Computed values

We ran r²SCAN on InNi₂Tb₂ [P4/mbm] and found that its resistivity–mean free path product along the worst axis is 17.4 ×10⁻¹⁶ Ω m². When CoO₃V [P-1] is calculated with r2SCAN+U, the formation energy relative to the convex hull is 15 meV per atom and the volumetric mass density is 5.21 g/cc. When a (11-20)-oriented B₂Co₃Tm surface [P6/mmm] (outermost layer half a plane of Co, subsurface TmCoB₂) is calculated with r²SCAN (remark: 4f moments left out), the local moment on the cobalt atoms nearest the surface is 1.67 μB. We ran r2SCAN+rVV10 on AuPoRb [Cmcm] and found that its volumetric mass density is 7.00 g/cc, its ΔE vs. competing phases is 63 meV per atom and its atomisation energy per atom is 2.91 eV atom⁻¹. We ran r2SCAN with HSE06 band edges on La on Ba's site in BaAgSF [P4/nmm] (in the growth that favours it most) (remark: further charges may be stable) and found that its defect formation energy at the valence band maximum (q = +1) is -0.88 eV and its defect formation energy at the valence band maximum (q = -1) is 4.31 eV. We ran rSCAN on HfIrRh₂ [P4/mmm] (remark: doubtful: the average over energy may be far from the value at the Fermi level itself, and can even change the other way) and found that its D(E) averaged from about 0.2 eV below to about 0.2 eV above E_F is 0.794 states/eV per atom. We ran HSE on TlCuScF6 [C2] and found that its theoretical energy band gap is 4.25 eV. When electrons in BaBe2(BO3)2 [Fddd] is calculated with HSE06 + spin-orbit coupling, the S (900 K, doping 1e+18 cm⁻³) is -609 uV/K, the S (900 K, doping 1e+19 cm⁻³) is -413 uV/K, the S (900 K, doping 1e+20 cm⁻³) is -236 uV/K and the S (900 K, doping 1e+21 cm⁻³) is -110 uV/K. When La2Pt4InAl3 [P-4m2] is calculated with r²SCAN, the heat of formation is -1.12 eV atom⁻¹. We ran r²SCAN on AuNaSn [Pnma] and found that its resistivity–mean free path product along the worst axis is 39.8 ×10⁻¹⁶ Ω m². We ran HSE06 + spin-orbit coupling on p-type carriers in galena (lead sulfide) [Fm-3m] and found that its S (900 K, doping 1e+18 cm⁻³) is 45 uV/K, its S (900 K, doping 1e+19 cm⁻³) is 228 uV/K and its S (900 K, doping 1e+20 cm⁻³) is 160 uV/K. When a-Ge₃₀Sb₁₁S₅₉ is calculated with r2SCAN with HSE06's shift (remark: a learned potential made the glass), the refractive index (1550 nm) is 2.546. We ran r2SCAN+rVV10 with HSE06 band edges on N on S's site in Ag2In2Se3S [C2] and found that its number of unpaired spins in charge state 0 is 1 and its number of unpaired spins in charge state -1 is 0.00. We ran r2SCAN+rVV10 with HSE06 band edges on antisite Bi on the Y sublattice in BiSe₃Y [P2₁/m] (in the growth limit that most favours this defect) (remark: further charges may be stable) and found that its formation energy (E_F = E_g/2) is 0.05 eV. When TaIr [Cmcm] (spin-orbit: if heavy) is calculated with the Boltzmann equation for a metal (on r2SCAN's electron-phonon coupling, with PBEsol's spin-orbit correction), the phonon-limited electrical resistivity at room temperature is 39.67 uOhm cm, the lowest principal value of ρ_e-ph at room temperature from r2SCAN with any correction for spin-orbit interaction is 24.00 uOhm cm, the resistivity along the most resistive direction divided by that along the least resistive (r²SCAN, any spin-orbit correction included) is 4.53, the r2SCAN electron mean free path at room temperature, including any spin-orbit correction is 6.1 nm, the r2SCAN Drude scattering time τ of electrons at room temperature, including any SOC correction is 9.0 fs and the 300 K resistivity of 8-nm-wide square nanowires from r2SCAN, corrected for spin-orbit interaction where applicable is 34.4 uOhm cm. We ran r²SCAN on Ba₄CCaCu₂O₉ [Amm2] (remark: signs depend on the cell's orientation) and found that its SHG coefficient d31 is -5.42 pm/V, its SHG coefficient d33 is -3.09 pm/V and its SHG coefficient d32 is 0.74 pm/V. We ran r²SCAN on FrN₂Ta [Fd-3m] and found that its splitting of the top two valence bands is 0.00 eV. We ran r2SCAN with HSE06 band edges on a Sr interstitial in orthorhombic perovskite strontium zirconate [Pnma] (remark: further charges may be stable) and found that its number of unpaired spins in charge state +2 is 0.00 and its number of unpaired spins in charge state +1 is 1. We ran PBEsol+SOC on CoHf₂Mg [F-43m] and found that its net spin moment is 0.23 μ_B/atom. We ran r2SCAN with HSE06 band edges on PdAs2 on 6H-SiC(0001) (remark: this method failed its lab check) and found that its Φ_Bn is 0.66 eV and its Φ_Bp is 2.25 eV. We ran r2SCAN+rVV10 on Fm-3m MgO(100) on Fm-3m Pd(100) (remark: this method missed its lab check) and found that its out-of-plane high-frequency dielectric constant of the film is 3.02. We ran HSE on Mo₂Ta₅ [C2/m] and found that its atomic volume is 17.2 Å³ per atom. When FeNa₃O₃ [Cc] is calculated with r2SCAN+U, the largest atomic magnetic moment is 3.69 μB, the magnetization is 0.00 T and the energy advantage of parallel spin alignment over the best alternative arrangement is -124 meV per magnetic atom. When B₃MoNb [Cmcm] is calculated with r²SCAN, the plasma frequency is 5.38 eV, the root-mean-square Fermi velocity is 5.72 ×10⁵ m/s, the ρ·λ is 10.5 ×10⁻¹⁶ Ω m², the min. plasma freq. is 3.62 eV, the maximum plasma energy ħω_p is 6.28 eV and the resistivity–mean free path product along the best axis is 7.85 ×10⁻¹⁶ Ω m². We ran r2SCAN+rVV10 with HSE06 band edges on antisite Zn on the Ge sublattice in kesterite Cu₂GeTe₄Zn (remark: further charges may be stable) and found that its ε(−/0) − E_v is 0.06 eV, its E_c − ε(−/0) is 0.49 eV, its ε(2−/−) − E_v is 0.26 eV and its E_c − ε(2−/−) is 0.28 eV. We ran r²SCAN on Sb₂TiZr₃ [Immm] and found that its V_zz(Ti) is -3.92 ×10²¹ V/m², its (V_xx − V_yy)/V_zz at the Ti site is 0.09, its Ti quadrupolar coupling magnitude is 23.4 MHz, its highest Ti NQR frequency is 5.02 MHz, its V_zz(Sb) is 0.81 ×10²¹ V/m² and its (V_xx − V_yy)/V_zz at the Sb site is 0.27. We ran SevenNet-l3i5 (machine-learned potential) on SmSb2O4Cl [P4/mmm] and found that its lowest optical-branch frequency at the BZ center (negative for an imaginary mode) is 56.38 1/cm. When Hg2PO3F [Ibam] is calculated with r²SCAN, the averaged LO-phonon energy E_LO is 34 meV. When Sc6Ge2CSe3 [C2/m] is calculated with r²SCAN, the volumetric mass density is 4.71 g/cc, the ΔE vs. competing phases is 57 meV per atom, the atomisation energy per atom is 5.28 eV atom⁻¹ and the N(E_F) is 0.13 per eV per atom. We ran r2SCAN+rVV10 on MnP₂S₆ [C2] and found that its V_zz(Mn) is -0.73 ×10²¹ V/m², its (V_xx − V_yy)/V_zz at the Mn site is 0.42, its Mn quadrupolar coupling magnitude is 5.82 MHz, its highest Mn NQR frequency is 1.69 MHz, its V_zz(P) is -0.92 ×10²¹ V/m² and its (V_xx − V_yy)/V_zz at the P site is 0.21. When Pa-3 RuSe2(100) on Fm-3m SrO(100) is calculated with r2SCAN+rVV10, the separation work is 0.449 J/m^2, the minimum distance across the interface d_min is 3.28 Å and the interface dipole potential step ΔV is 0.917 eV. When Ba4Cu3SnO9 [Pm-3n] is calculated with r2SCAN+U, the largest sphere-integrated spin magnetic moment is 0.57 μB, the mean spin splitting ⟨ΔE_s⟩ of the filled bands (topmost 1 eV) is 0.020 eV and the average spin splitting within 1 eV above the conduction band minimum is 0.037 eV.